Calculations on rock-salt ZrP with r²SCAN with the coupling to phonons yield a r2SCAN Sommerfeld coefficient of 3.77 mJ/(mol K²).

With r²SCAN with the coupling to phonons, we obtain for Tc2BH [P63/mmc] a r2SCAN Sommerfeld coefficient of 3.25 mJ/(mol K²).